[SevenNet-0 (machine-learned potential)] cubic Rb2S, +1.6% (001) biaxial strain: energy difference ΔE with respect to the unstrained lattice = 1.934 meV atom⁻¹, ⟨σ∥⟩ (tension positive) = 0.478 GPa
[DFT-LDA] SnCdO2 [P4mm]: mean atomic volume = 16.1 Å3/atom
[r2SCAN meta-GGA] Pr2Al5Si [Amm2]: ΔHf = -0.49 eV/atom
[strained cells' stresses (r2SCAN+rVV10)] Li2Hg2Te3 [Imm2], temperature: 300, carriers: electrons, doping: 19: longitudinal elastic modulus (AMSET input) = 46 GPa
[r2SCAN+rVV10] SiAsH [P2_1/m]: net magnetic moment μ = 0.00 μB per atom
[DFT (PBE)] AgCuPt [F-43m]: D(E) averaged from about 0.2 eV below to about 0.2 eV above EF = 0.338 states/eV per atom
[r2SCAN meta-GGA] CaLu4ON4 [I4/mmm]: ρ = 10.06 g/cc, formation energy with respect to competing phases = 30 meV atom⁻¹, cohesive energy of the solid = 6.41 eV/atom
[HSE06@PBE] In4Te2SeS [Cm], -0.75% biaxial strain in the (100) plane: calculated band-gap energy = 0.79 eV